Computed values

crystal  symmetry  system  observed  method  result
Cu$_2$HgSiTe$_4$  P-42m  -  Cu2HgSiTe4 (stannite, I-42m): density 6.551 g/cm³ (300 K, X-ray)  r²SCAN+rVV10  ρ 6.50 g/cm^3; energy relative to competing phases 40 meV per atom; E$_{coh}$ per atom 3.07 eV per atom
MnPtCl6  Fm-3m  -  -  r2SCAN meta-GGA  ρ 3.47 g/cm^3; energy relative to competing phases 270 meV per atom; E$_{coh}$ per atom 2.85 eV per atom
sulvanite-type copper tantalum sulfide  -  -  -  r2SCAN meta-GGA  ρ 5.01 g/cm^3; energy relative to competing phases -64 meV per atom; E$_{coh}$ per atom 4.65 eV per atom
K2BaSbH  P4/mmm  -  -  r²SCAN+rVV10  ρ 3.67 g/cm^3; E$_{coh}$ per atom 2.57 eV per atom
α-TeI  P-1  -  density 5.41 g/cm³ (α, single crystal, observed density, direct density measurement)  r²SCAN+rVV10  ρ 5.42 g/cm^3; energy relative to competing phases 8 meV per atom; E$_{coh}$ per atom 2.06 eV per atom
Ba4NAt4Cl  I222  -  -  r²SCAN+rVV10  ρ 5.72 g/cm^3; energy relative to competing phases 15 meV per atom
double perovskite Y$_2$CoMnO$_6$  -  -  -  r²SCAN+U+rVV10  ρ 5.91 g/cm^3; energy relative to competing phases -39 meV per atom
Mg$_4$O(SO$_4$)$_3$  P-43m  -  -  r2SCAN meta-GGA  ρ 1.41 g/cm^3; energy relative to competing phases 99 meV per atom; E$_{coh}$ per atom 4.74 eV per atom
Zr5Os3C  P4/nmm  -  -  r2SCAN meta-GGA  ρ 11.14 g/cm^3; E$_{coh}$ per atom 7.35 eV per atom; density of states at the Fermi energy 0.44 per eV per atom
SrTl$_3$  Pm-3m  -  -  r2SCAN meta-GGA  ρ 9.61 g/cm^3; energy relative to competing phases 30 meV per atom; E$_{coh}$ per atom 2.32 eV per atom; density of states at the Fermi energy 0.55 per eV per atom
δ-Pd$_2$Al$_3$  -  -  density 6.132 g/cm³ (X-ray)  rev-vdW-DF2  ρ 6.08 g/cm^3; density of states at the Fermi energy 0.24 per eV per atom
Rb3LuCl6  Fm-3m  -  -  DFT (PBE)  ρ 2.89 g/cm^3; energy relative to competing phases 54 meV per atom; E$_{coh}$ per atom 3.62 eV per atom
ordered Sc$_{0.75}$Ga$_{0.25}$N  Cm  -  -  DFT (PBEsol)  ρ 4.250 g/cm^3; average nearest-neighbor distance 2.041 Å; cell length a 11.07 Å; cell parameter along the b axis 3.546 Å; c lattice constant 6.315 Å; lattice parameter β (conventional cell) 124.7 deg
high-pressure Ama2 lithium borohydride  -  -  LiBH4 (Pnma): density 0.666 g/cm³  r2SCAN meta-GGA  ρ 0.72 g/cm^3; energy relative to competing phases 20 meV per atom; E$_{coh}$ per atom 3.20 eV per atom
Y$_2$CoTiO$_6$  P2$_1$/c  -  -  r²SCAN+U  ρ 5.54 g/cm^3; energy relative to competing phases 26 meV per atom
Sc$_2$TiBe$_3$Si$_3$  P-62m  -  -  r2SCAN meta-GGA  ρ 3.24 g/cm^3; E$_{coh}$ per atom 4.82 eV per atom; density of states at the Fermi energy 0.36 per eV per atom
GdNiIn  P-62m  -  -  r2SCAN meta-GGA  ρ 8.98 g/cm^3; energy relative to competing phases -4 meV per atom; E$_{coh}$ per atom 4.20 eV per atom; density of states at the Fermi energy 0.61 per eV per atom
GdPtBi  F-43m  -  -  r²SCAN+rVV10  ρ 12.33 g/cm^3; energy relative to competing phases -141 meV per atom; E$_{coh}$ per atom 5.43 eV per atom; density of states at the Fermi energy 0.01 per eV per atom
TaVAl  Cmcm  -  -  r2SCAN meta-GGA  ρ 9.33 g/cm^3; E$_{coh}$ per atom 5.66 eV per atom; density of states at the Fermi energy 0.84 per eV per atom
KVMoO$_6$  Cm  -  -  r²SCAN+rVV10  ρ 3.66 g/cm^3; E$_{coh}$ per atom 5.58 eV per atom
Co$_3$Te$_4$  C2/m  -  -  r²SCAN+rVV10  ρ 7.90 g/cm^3; energy relative to competing phases 125 meV per atom; E$_{coh}$ per atom 3.61 eV per atom; density of states at the Fermi energy 0.32 per eV per atom
Tl$_2$SrHfS$_4$  C2/c  -  -  r²SCAN+rVV10  ρ 6.51 g/cm^3; energy relative to competing phases 10 meV per atom; E$_{coh}$ per atom 4.70 eV per atom
CsSbAs$_2$O$_6$  P-3m1  -  -  r²SCAN+rVV10  ρ 4.14 g/cm^3; energy relative to competing phases 44 meV per atom; E$_{coh}$ per atom 4.21 eV per atom
Cs$_4$Pb$_2$Sn$_3$  P2$_1$  -  -  r2SCAN meta-GGA  ρ 4.89 g/cm^3; E$_{coh}$ per atom 2.36 eV per atom
gold oxychloride  R-3  -  -  r2SCAN meta-GGA  ρ 7.08 g/cm^3; energy relative to competing phases -29 meV per atom; E$_{coh}$ per atom 2.81 eV per atom
TlGeI$_2$Cl  Cm  -  -  r²SCAN+rVV10  ρ 5.13 g/cm^3; energy relative to competing phases 57 meV per atom; E$_{coh}$ per atom 2.76 eV per atom
copper(I) sulfide  P42$_1$2  -  Cu2S (chalcocite, monoclinic, P21/c): density 5.7 g/cm³; Cu2S (phase not stated): cohesive energy 3.55 eV per atom (heats of formation)  r²SCAN+rVV10  ρ 5.42 g/cm^3; E$_{coh}$ per atom 3.95 eV per atom; density of states at the Fermi energy 0.03 per eV per atom
CsTlO2  R-3m  -  -  r²SCAN+rVV10  ρ 8.49 g/cm^3; energy relative to competing phases 5 meV per atom; E$_{coh}$ per atom 3.32 eV per atom
CsRu(PO$_4$)$_2$  P-3  -  -  r2SCAN meta-GGA  ρ 3.77 g/cm^3; E$_{coh}$ per atom 5.04 eV per atom
titanium(III) sulfide  R-3  no spin  Ti2S3 (phase not stated): density 3.56 g/cm³ (298 K)  r2SCAN meta-GGA  ρ 3.60 g/cm^3; E$_{coh}$ per atom 5.27 eV per atom; density of states at the Fermi energy 0.576 per eV per atom
CaNi$_2$Zn$_2$  I4/mmm  -  -  DFT (PBEsol)  ρ 6.03 g/cm^3; density of states at the Fermi energy 0.46 per eV per atom
RaPdH$_3$  I4/mcm  -  -  r2SCAN meta-GGA  ρ 7.83 g/cm^3; energy relative to competing phases -13 meV per atom; E$_{coh}$ per atom 3.00 eV per atom; density of states at the Fermi energy 0.15 per eV per atom